DFT (r2SCAN) predicts that monoclinic Na2HgSiSSe3 (space group Cm, #8) has a unit-cell volume of 401.9 Å³ and a number of formula units Z of 2.
DFT (r2SCAN) gives Ti6RuSi2 (space group P-62m) a unit-cell volume of 140.9 Å³ and a number of atoms in the cell of 9.
DFT (PBEsol) gives Ba3N2 (space group R-3c) a unit-cell volume (hexagonal axes, 30 atoms) of 763.3 Å³.
DFT (PBEsol) predicts that tetragonal Sc7MoN8 (space group P4/mmm, #123) has a unit-cell volume (16 atoms) of 173.1 Å³.
DFT (r2SCAN) gives cubic HfTaFe4 (space group F-43m, #216) a unit-cell volume (Z = 4) of 333.8 Å³.
DFT (r2SCAN) gives orthorhombic rubidium tetrafluoroborate (RbBF4) (space group Imm2, #44) a unit-cell volume of 196.7 Å³ and a number of atoms in the cell of 12.
hybrid DFT (HSE06) gives orthorhombic cesium dihydrogen phosphate (CsH2PO4) (space group Fdd2, #43) a unit-cell volume (64 atoms) of 965.6 Å³ and a volume per atom of 15.09 Å³.
PET-OMat-S (machine-learned potential) predicts that rhombohedral MgZn4SSe4 (space group R3m, #160) has a unit-cell volume (hexagonal axes) of 706.6 Å³, a number of atoms in the cell of 30 and a volume per atom of 23.55 Å³.
DFT (r2SCAN) gives trigonal NaBa3Ta2O9 (space group P-3m1, #164) a unit-cell volume (15 atoms) of 219.0 Å³ and a volume per atom of 14.60 Å³.
hybrid DFT (HSE06) predicts that trigonal BaCoTeO6 (space group P312, #149) has a unit-cell volume of 128.4 Å³, a number of atoms in the cell of 9 and a volume per atom of 14.27 Å³.
PET-MAD-S 1.6+D3(BJ) (machine-learned potential) predicts that orthorhombic strontium hafnate (SrHfO3) (space group Cmcm, #63) has a unit-cell volume (Z = 8) of 542.0 Å³.
HSE12s+SOC gives orthorhombic IrCu2Al4 (space group Cmmm, #65) a unit-cell volume (Z = 2) of 201.9 Å³.